Simulation summary

MoPt3Si5 (P3m1) by PET-OMat-S (machine-learned potential) -> elastic constant C44 21.30 GPa, Poisson's ratio (Hill average) 0.424, longitudinal speed of sound in a polycrystal 4.480 km/s, transverse speed of sound in a polycrystal 1.625 km/s, elastic Debye temperature 215.4 K
Ti3NbMoAl3 (P4mm) by SevenNet-l3i5 (machine-learned potential) (remark: doubtful: it relaxed to a cell whose proportions differ from the given one's by over 8%) -> elastic constant C44 60.92 GPa, Poisson's ratio (Hill average) 0.381
Ta3CoNi2Si3 (P3m1) by MACE-MPA-0 (machine-learned potential) -> elastic constant C44 71.99 GPa, Poisson's ratio (Hill average) 0.361, longitudinal speed of sound in a polycrystal 5.258 km/s, transverse speed of sound in a polycrystal 2.449 km/s, elastic Debye temperature 332.0 K
RbAuC2 (P4/mmm) by PET-MAD-S 1.6+D3(BJ) (machine-learned potential) -> elastic constant C44 0.36 GPa, Poisson's ratio (Hill average) 0.307
Ba2HgP2 (I4/mmm) by SOGGA -> elastic constant C44 0.69 GPa, Poisson's ratio (Hill average) 0.346
ZrNi5Ag2 (I4/mmm) by EAM (force field) -> elastic constant C44 56.97 GPa, Poisson's ratio (Hill average) 0.349, longitudinal speed of sound in a polycrystal 4.242 km/s, transverse speed of sound in a polycrystal 2.042 km/s, elastic Debye temperature 284.6 K
YScCdAg (F-43m) by PBEsol -> elastic constant C44 37.45 GPa, Drude plasma energy (mean over directions) 4.207 eV, resistivity times mean free path, ρλ (mean over directions) 12.11 10⁻¹⁶ Ω m², Poisson's ratio (Hill average) 0.348, longitudinal speed of sound in a polycrystal 4.067 km/s, transverse speed of sound in a polycrystal 1.964 km/s
LiZn2GaAl (I-4m2) by PET-MAD-S 1.6 (machine-learned potential) (remark: doubtful: the cell is unstable against strain in DFT) -> elastic constant C44 32.52 GPa, Poisson's ratio (Hill average) 0.312
In2WO6 (I-42m) by MACE-MPA-0 (machine-learned potential) -> elastic constant C44 38.53 GPa, Poisson's ratio (Hill average) 0.350, longitudinal speed of sound in a polycrystal 5.198 km/s, transverse speed of sound in a polycrystal 2.497 km/s, elastic Debye temperature 350.1 K
Na2Li2SrP2 (R-3m) by PET-MAD-S 1.6 (machine-learned potential) -> elastic constant C44 27.98 GPa, Poisson's ratio (Hill average) 0.169, longitudinal speed of sound in a polycrystal 5.711 km/s, transverse speed of sound in a polycrystal 3.604 km/s, elastic Debye temperature 428.6 K
Mn6Al2BC (R-3m) by PET-OMat-S (machine-learned potential) -> elastic constant C44 115.0 GPa, Poisson's ratio (Hill average) 0.258, longitudinal speed of sound in a polycrystal 6.914 km/s, transverse speed of sound in a polycrystal 3.948 km/s, elastic Debye temperature 581.4 K
Pb2Sn2STe3 (P4/mmm) by PET-OMAD-S (machine-learned potential) -> elastic constant C44 9.20 GPa, Poisson's ratio (Hill average) 0.293, longitudinal speed of sound in a polycrystal 3.167 km/s, transverse speed of sound in a polycrystal 1.715 km/s, elastic Debye temperature 182.3 K
V2AuCu (P4/mmm) by MACE-MPA-0 (machine-learned potential) -> elastic constant C44 104.5 GPa, Poisson's ratio (Hill average) 0.317, longitudinal speed of sound in a polycrystal 4.812 km/s, transverse speed of sound in a polycrystal 2.493 km/s, elastic Debye temperature 342.8 K
CoPt (P4/nmm) by EAM (force field) -> elastic constant C44 99.67 GPa, Poisson's ratio (Hill average) 0.362, longitudinal speed of sound in a polycrystal 4.331 km/s, transverse speed of sound in a polycrystal 2.013 km/s, elastic Debye temperature 287.6 K
VCo4Ga3 (P4/mmm) by PET-OMat-S (machine-learned potential) -> elastic constant C44 99.60 GPa, Poisson's ratio (Hill average) 0.339, longitudinal speed of sound in a polycrystal 5.431 km/s, transverse speed of sound in a polycrystal 2.681 km/s, elastic Debye temperature 390.9 K
W2TiTa2C5 (R3m) by SevenNet-l3i5 (machine-learned potential) -> elastic constant C44 147.3 GPa, Poisson's ratio (Hill average) 0.330, longitudinal speed of sound in a polycrystal 5.927 km/s, transverse speed of sound in a polycrystal 2.983 km/s, elastic Debye temperature 450.8 K